DFT results

When F₆IrO₂P [Cmmm] is calculated with r2SCAN+D3(BJ) (remark: another spin order may be lower), the total magnetic moment is 2.0 μB per formula unit.
We ran DFT (r2SCAN) on B₂FeMn₂ [P4/mbm] and found that its M_tot is 6.53 μB per formula unit.
When Hf₂MoO₇ [P2₁/c] is calculated with r2SCAN+rVV10, the magnetic moment is 0.00 μB per formula unit.
When YCu6Ga6 [Immm] is calculated with DFT (r2SCAN), the magnetic moment is 0.00 μB/formula unit.
We ran DFT (r2SCAN) on Ni₂PtRh₂₁ [Immm] (remark: another spin order may be lower) and found that its total spin moment per formula unit is 6.34 μB.
We ran DFT (r2SCAN) on VCo3Si6 [P-4c2] and found that its magnetic moment is 0.00 μB per formula unit.
We ran r2SCAN+rVV10 on AuC₄K₅N₄ [R3m] and found that its net moment is 0.00 μB/formula unit.
When Sr4AcAsSe4 [I4/m] is calculated with r2SCAN+rVV10, the net magnetic moment is 0.00 μB/formula unit.